r2SCAN meta-GGA predicts that MoP$_2$ (C2/m) (+3% (001) biaxial strain) has a distance from phosphorus to the furthest atom in its first coordination sphere of 2.803 Å and a strain component in the direction normal to (001) of -1.867 %.

r2SCAN meta-GGA predicts that VP$_4$ (C2/c) (-0.8% (100) biaxial strain) has a distance from phosphorus to the furthest atom in its first coordination sphere of 2.412 Å and a strain component in the direction normal to (100) of 0.387 %.